Simulation summary

Compound	Space group	Method	Remark	Total magnetic moment per formula unit [μB]
AlPtCo₂	I4/mmm, tetragonal	PBEsol	another spin order may be lower	2.70
Ce₁₅B₈N₂₅	R3̄c, rhombohedral	HSE06	-	9.00